First-principles data

* Ba4SrPbN2Bi2 (No. 65): PBEsol lowest zone-centre optic mode frequency (negative when imaginary) -149.5 cm⁻¹
* ordered In0.5Ga0.5S (No. 160), +0.5% uniaxial deformation along [0001]: PET-OMat-S+D3(BJ) (machine-learned potential) lowest zone-centre optic mode frequency (negative when imaginary) 22.30 cm⁻¹
* Pb2VO4 (No. 139): PBEsol lowest zone-centre optic mode frequency (negative when imaginary) -44.76 cm⁻¹
* TaW3 (P4/mmm): PBEsol lowest zone-centre optic mode frequency (negative when imaginary) 147.2 cm⁻¹
* In2Al2PAs3 (P-4m2), -1% biaxial strain in the (110) plane: r2SCAN lowest zone-centre optic mode frequency (negative when imaginary) 58.70 cm⁻¹
* SrRh4P3 (P4/mmm): PET-MAD-S 1.6 (machine-learned potential) lowest zone-centre optic mode frequency (negative when imaginary) 70.14 cm⁻¹
* Ru3CdSiGe (No. 139), using the Ru3ZnSiGe cell parameters: r2SCAN lowest zone-centre optic mode frequency (negative when imaginary) -29.87 cm⁻¹
* MgBe4S2Se3 (No. 160): r2SCAN lowest zone-centre optic mode frequency (negative when imaginary) 56.04 cm⁻¹, average electronic part of the relative permittivity 5.068, polarization-averaged long-wavelength refractive index 2.251, birefringence n∥ − n⊥ relative to the optic axis -0.016
* NaLi2BiI6 (No. 146): WC lowest zone-centre optic mode frequency (negative when imaginary) 39.17 cm⁻¹
* Ca2Rh2Mg (No. 71): r2SCAN lowest zone-centre optic mode frequency (negative when imaginary) 76.66 cm⁻¹
* CaGeP2 (No. 122): PBEsol lowest zone-centre optic mode frequency (negative when imaginary) 65.99 cm⁻¹, average electronic part of the relative permittivity 11.01, polarization-averaged long-wavelength refractive index 3.318
* PbZnSn2Se4 (No. 47): MACE-MPA-0 (machine-learned potential) lowest zone-centre optic mode frequency (negative when imaginary) -103.9 cm⁻¹
* Cu2Ge (No. 225): LDA lowest zone-centre optic mode frequency (negative when imaginary) 155.8 cm⁻¹
* IrPtSi (No. 216): LDA lowest zone-centre optic mode frequency (negative when imaginary) 191.4 cm⁻¹
* USn (No. 166), +0.8% uniaxial deformation along [0001]: PBEsol lowest zone-centre optic mode frequency (negative when imaginary) 58.69 cm⁻¹
* Y2O3 (Pbcn), at 20 GPa: r2SCAN lowest zone-centre optic mode frequency (negative when imaginary) 82.94 cm⁻¹, average electronic part of the relative permittivity 4.062, polarization-averaged long-wavelength refractive index 2.015; vs experiment: Y2O3 (Ia-3) at ambient pressure: electronic permittivity = 3.7 (square of refractive index); Y2O3 (cubic C-type (bixbyite), Ia-3) at ambient pressure: refractive index = 1.89 (at 1050 nm)
* Ba2Zn2OSe2F2 (No. 139): r2SCAN lowest zone-centre optic mode frequency (negative when imaginary) 35.36 cm⁻¹, average electronic part of the relative permittivity 4.822, polarization-averaged long-wavelength refractive index 2.196, birefringence n∥ − n⊥ relative to the optic axis -0.218
* Mg5S4Te (I-4m2), +2% biaxial strain in the (001) plane: r2SCAN+D3(BJ)-ATM lowest zone-centre optic mode frequency (negative when imaginary) 56.51 cm⁻¹, average electronic part of the relative permittivity 4.107, polarization-averaged long-wavelength refractive index 2.027, birefringence n∥ − n⊥ relative to the optic axis -0.006
* GaBiS4 (Cmmm): LDA lowest zone-centre optic mode frequency (negative when imaginary) -108.2 cm⁻¹
* Sb3AlNAs3 (No. 8), using the In3AlNAs3 cell parameters: MACE-MPA-0 (machine-learned potential) lowest zone-centre optic mode frequency (negative when imaginary) -26.27 cm⁻¹
* Sn7C (No. 25), +1.5% uniaxial deformation along [001]: SevenNet-l3i5 (machine-learned potential) lowest zone-centre optic mode frequency (negative when imaginary) 28.58 cm⁻¹
* MnCo3Al2 (P-3m1): PET-OMat-S (machine-learned potential) lowest zone-centre optic mode frequency (negative when imaginary) 116.3 cm⁻¹
* Sr2Nb2O7 (C2/m): r2SCAN lowest zone-centre optic mode frequency (negative when imaginary) 86.33 cm⁻¹
* ScGaZnO4 (No. 160), under biaxial strain of +1.5% in the (0001) plane, other dimensions fixed: r2SCAN lowest zone-centre optic mode frequency (negative when imaginary) 107.1 cm⁻¹, average electronic part of the relative permittivity 4.079, polarization-averaged long-wavelength refractive index 2.019, birefringence n∥ − n⊥ relative to the optic axis -0.030